Within HSE06 + SOC, electrons in Ba2BiSbO6 (R-3) is found to have a highest power factor over relaxation time (300 K) of 9.8 ×10¹⁰ W/(m K² s), a highest power factor over relaxation time (600 K) of 32 ×10¹⁰ W/(m K² s) and a highest power factor over relaxation time (900 K) of 54 ×10¹⁰ W/(m K² s).
Valence-band holes in GaAlP$_{2}$ (R3m) was studied in HSE06 + SOC, where its highest power factor over relaxation time (300 K) equals 17 ×10¹⁰ W/(m K² s), its highest power factor over relaxation time (600 K) equals 49 ×10¹⁰ W/(m K² s) and its highest power factor over relaxation time (900 K) equals 86 ×10¹⁰ W/(m K² s).
Conduction electrons in LiSr$_{3}$SbO$_{6}$ (R-3c) was studied in HSE06 + SOC, where its highest power factor over relaxation time (300 K) equals 2.6 ×10¹⁰ W/(m K² s), its highest power factor over relaxation time (600 K) equals 7.3 ×10¹⁰ W/(m K² s) and its highest power factor over relaxation time (900 K) equals 13 ×10¹⁰ W/(m K² s).
Within HSE06 + SOC, holes in Ta2PdS6 (C2/m) is found to have a highest power factor over relaxation time (300 K) of 9.9 ×10¹⁰ W/(m K² s), a highest power factor over relaxation time (600 K) of 24 ×10¹⁰ W/(m K² s) and a highest power factor over relaxation time (900 K) of 34 ×10¹⁰ W/(m K² s).
Within HSE06 + SOC, valence-band holes in CaLa$_{2}$Te$_{4}$ (I-42d) is found to have a highest power factor over relaxation time (300 K) of 5.2 ×10¹⁰ W/(m K² s), a highest power factor over relaxation time (600 K) of 17 ×10¹⁰ W/(m K² s) and a highest power factor over relaxation time (900 K) of 26 ×10¹⁰ W/(m K² s).
Within r2SCAN + SOC, conduction electrons in cubic perovskite CaTiO$_{3}$ is found to have a highest power factor over relaxation time (with a coefficient of at least 100 microvolt per K, 300 K) of 22 ×10¹⁰ W/(m K² s).
Conduction electrons in columbite-type ZnV$_{2}$O$_{6}$ was studied in r2SCAN + SOC, where its highest power factor over relaxation time (300 K) equals 7.5 ×10¹⁰ W/(m K² s), its highest power factor over relaxation time (600 K) equals 12 ×10¹⁰ W/(m K² s) and its highest power factor over relaxation time (900 K) equals 12 ×10¹⁰ W/(m K² s).
Electrons in NaBa2ReO6 (Fm-3m) was studied in HSE06 + SOC, where its highest power factor over relaxation time (300 K) equals 13 ×10¹⁰ W/(m K² s), its highest power factor over relaxation time (600 K) equals 30 ×10¹⁰ W/(m K² s) and its highest power factor over relaxation time (900 K) equals 38 ×10¹⁰ W/(m K² s).